DFT results

PBEsol predicts that L12-ordered CoPt3 has a unit cell volume of 56.20 Å³ and a number of atoms in the cell of 4.

r2SCAN+rVV10 predicts that CdIn2GeN4 (space group Pmn21) has a unit cell volume (Z = 2) of 227.5 Å³.

PBE gives HfGe (space group Fm-3m) a unit cell volume (8 atoms) of 161.0 Å³.

PBEsol predicts that PbGe2Si2 (space group Imm2) has a unit cell volume (20 atoms) of 492.3 Å³ and a volume per atom of 24.62 Å³.

r²SCAN predicts that Pb4IF7 (space group Cmcm) has a unit cell volume of 915.4 Å³, a number of atoms in the cell of 48 and a volume per atom of 19.07 Å³.

PBEsol predicts that GeSi5 (space group P2/c) has a unit cell volume (12 atoms) of 246.5 Å³.

r²SCAN predicts that Y2PdZn (space group P4/mmm) has a unit cell volume of 88.08 Å³ and a number of formula units Z of 1.

r2SCAN+SOC gives Mg2ZrN2 (space group P-3m1) a unit cell volume (Z = 1) of 68.42 Å³ and a volume per atom of 13.68 Å³.

MACE-MPA-0 (machine-learned potential) predicts that MnFeNi6 (space group P4/mmm) has a unit cell volume of 90.33 Å³, a number of formula units Z of 1 and a volume per atom of 11.29 Å³.

r²SCAN predicts that Mn5Ge3C (space group P63/mcm) has a unit cell volume (Z = 2) of 223.9 Å³.

r²SCAN predicts that W4Mo (space group R-3m) has a unit cell volume (hexagonal axes) of 237.7 Å³, a number of formula units Z of 3 and a volume per atom of 15.85 Å³.

PET-OMat-S (machine-learned potential) predicts that SrCoF6 (space group R-3m) has a unit cell volume (hexagonal axes) of 306.8 Å³, a number of formula units Z of 3 and a volume per atom of 12.78 Å³.

r²SCAN predicts that Sc2Ga3N5 (space group P63/mmc) has a unit cell volume of 238.6 Å³ and a number of formula units Z of 2.

PBEsol gives CoRu3Ge2Si2 (space group Pm) a unit cell volume (8 atoms) of 108.0 Å³.

MACE-MPA-0 (machine-learned potential) predicts that Li2ZrWO6 (space group R3) has a unit cell volume (hexagonal axes) of 338.6 Å³, a number of formula units Z of 3 and a volume per atom of 11.29 Å³.

r²SCAN gives Ge5Se7 (space group C2/m) a unit cell volume of 584.0 Å³ and a number of formula units Z of 2.

RPBE gives VHfCN (space group P4/mmm) (remark: doubtful) a unit cell volume of 44.64 Å³ and a number of formula units Z of 1.

TM gives KTlCl4 (space group I41/a) a unit cell volume (Z = 4) of 702.6 Å³.

r²SCAN gives Na4Lu4SeS7 (space group R3m) a unit cell volume (hexagonal axes) of 1053 Å³ and a number of formula units Z of 3.

r²SCAN predicts that In5Al2As3Sb4 (space group R3m) has a unit cell volume (hexagonal axes) of 1285 Å³ and a number of formula units Z of 3.

r²SCAN predicts that ZrTi9Ge6 (space group Amm2) has a unit cell volume of 525.4 Å³ and a number of formula units Z of 2.

PBEsol predicts that HfNb3N4 (space group C2/m) has a unit cell volume of 174.3 Å³ and a number of atoms in the cell of 16.

WC gives CsNbI6 (space group R-3m) a unit cell volume (hexagonal axes) of 1118 Å³ and a number of formula units Z of 3.

r2SCAN-L gives LiAgS (space group Cmme) a unit cell volume of 226.8 Å³ and a number of atoms in the cell of 12.